Computed values

crystal; symmetry; theory; result
Cu₂Pt₇; P3̄1m; r2SCAN; "average Pt Bader charge -0.13 e; average Cu Bader charge 0.44 e"
ScSbTe; I4/mmm; r²SCAN+rVV10; "average Sc Bader charge 1.62 e; average Sb Bader charge -0.50 e; average Te Bader charge -1.12 e"
Sn₂Ru₂CeLa; Cm; r2SCAN; "average La Bader charge 1.31 e; average Ce Bader charge 1.20 e; average Ru Bader charge -0.95 e; average Sn Bader charge -0.30 e"
Y₈Si₃Te₄Se; R3̄m; r²SCAN+rVV10; "average Y Bader charge 1.72 e; average Si Bader charge -2.17 e; average Te Bader charge -1.42 e; average Se Bader charge -1.55 e"
Nd₂PrCs₃Te₆; C2/m; r²SCAN+rVV10; "average Cs Bader charge 0.76 e; average Pr Bader charge 1.79 e; average Nd Bader charge 1.79 e; average Te Bader charge -1.27 e"
GaNiV₂; P4/mmm; r2SCAN; "average V Bader charge 0.66 e; average Ni Bader charge -0.84 e; average Ga Bader charge -0.47 e"
IrRhLa₂; Amm2; r2SCAN; "average La Bader charge 1.35 e; average Rh Bader charge -1.20 e; average Ir Bader charge -1.50 e"
SbAs2; C2/m; r²SCAN+rVV10; "average Sb Bader charge 0.18 e; average As Bader charge -0.09 e"